Computed values

With r2SCAN meta-GGA, we obtain for Y6Pt2Se3S (C2/m) a reflectance dip wavelength of 680 nm and a reflectance at the dip of 19 %. With r2SCAN with HSE06 band edges, we obtain for F at the O position in Bi₆HfO₈(PO₄)₂ (No. 5) (2b position, fractional coordinates 0, 0.76, 0.5) a zero-phonon transition energy for hole capture by the q = 0 defect of 3.83 eV, an E_rel (h⁺ capture at q = 0) of 1.28 eV, an average vibrational quantum for hole capture by a center of charge 0 of 43 meV, a lower-bound Huang-Rhys factor for capture of a hole by the defect with charge 0 of 29.8, a classical energy barrier for hole capture by multiphonon emission at charge 0 of 1.27 eV and a peak emission energy Eem for hole capture at charge 0 (if radiative) of 2.55 eV. With r2SCAN+rVV10, we obtain for RbPuBr₅ (No. 15) an E_form of -1.69 eV per atom. Calculations on LaPuCl₆ (No. 174) with r2SCAN+rVV10 yield a formation energy relative to the convex hull of 3 meV/atom, a cohesive energy of the solid of 4.67 eV per atom, a theoretical density of 4.83 g/cc and an E_form (SOC) of -2.670 eV per atom. With r2SCAN with spin–orbit coupling, we obtain for Sb₄Se₃ (No. 166) (remark: The undoped crystal's own electrons and holes change the coefficient by 10 μV/K or more up to 10²⁰ per cm³ at 300 K, up to 10²⁰ at 600 K and up to 10²⁰ at 900 K, and the second set's often at heavier doping and lower temperature too. Those values, of which some even have their sign reversed, hang on the overlap, and on giving electrons and holes the same relaxation time. r2SCAN can close a real gap. HSE06 gives these bands no gap) a Seebeck coefficient at zero doping and T = 300 K of 37 μV K⁻¹ and a Seebeck coefficient at zero doping and T = 600 K of 26 μV K⁻¹. Calculations on Ca₄N₂Cl (No. 166) with r2SCAN+rVV10 yield a cell volume per atom of 20.9 Å³/atom. With r2SCAN+rVV10, we obtain for Ca5SnBr12 (C2/m) a Sn 5s orbital occupancy per atom of 2.0, a centre of gravity of the occupied Sn 5s states with respect to the top of the valence band of -4.77 eV, a Sn 5p orbital occupancy per atom of 1.5, a Br 4p orbital occupancy per atom of 5.7 and a centre of gravity of the occupied Br 4p states with respect to the top of the valence band of -2.20 eV. With r2SCAN with HSE06 band edges, we obtain for Si(110) contacted by Mo₃Si an electron Schottky barrier of 0.523 eV and a hole Schottky barrier of 0.596 eV. Calculations on FePd8Pt2 (C2/m) with r2SCAN meta-GGA yield a DOS at EF of 0.98 per eV per atom. With r2SCAN+U, we obtain for Rb3Tl2PuO6 (C2/m) a formation energy relative to the convex hull of 80 meV/atom and a theoretical density of 6.93 g/cc. With r2SCAN+rVV10 with HSE06 band edges, we obtain for C at the Sb position in SrZn₂Sb₂ (No. 164) (defect formation energy minimized over growth conditions) a formation energy at the VBM for charge state 0 of 3.01 eV and a formation energy at the VBM for charge state -1 of 3.03 eV. Calculations on the (0001) surface plane of NaHfTi₂N₄ (No. 160) with r2SCAN meta-GGA yield a surface energy σ of 1.14 J m⁻².